| compound | symmetry | functional | maximum altermagnetic spin splitting [eV] | mean altermagnetic band splitting [eV] | energy of the lowest non-altermagnetic order relative to the lowest altermagnetic order [meV per magnetic atom] |
|---|---|---|---|---|---|
| OsVO4 | #109 | r2SCAN+U | 0.43 | 0.112 | 6.6 |
| KCuFe2Se4·H2O | #76 | DFT-r2SCAN | 0.26 | 0.073 | 0.1 |